DFT results

## Na2YCuSe3 [P63/mmc]
HSE06 hybrid DFT results
volume of the unit cell: 326.9 Å³
number of atoms in the cell: 14
volume per atom: 23.35 Å³

## orthorhombic B₂BeRe₂ [No. 65]
r2SCAN meta-GGA results
volume of the unit cell: 95.80 Å³
number of formula units Z: 2

## ZnTeO4 [P2/c]
r2SCAN meta-GGA results
volume of the unit cell: 133.9 Å³
number of formula units Z: 2
volume per atom: 11.16 Å³

## hexagonal Ga₂LaRh₃ [No. 191]
r2SCAN+rVV10 results
volume of the unit cell: 103.8 Å³
number of atoms in the cell: 6

## rhombohedral AlB₂Ga₂Sb₅ [No. 160]
DFT (PBEsol) results
volume of the unit cell (hexagonal axes): 724.6 Å³
number of formula units Z: 3

## orthorhombic Ag₅HfSn₂ [No. 25]
r2SCAN meta-GGA results
volume of the unit cell (Z = 1): 155.6 Å³

## Mg5HgO6 [P2/m]
PET-OMat-S (machine-learned potential) results
volume of the unit cell (Z = 1): 127.5 Å³

## tetragonal HfN₃NbTi [No. 107]
PET-OMat-S (machine-learned potential) results
volume of the unit cell: 131.1 Å³
number of formula units Z: 2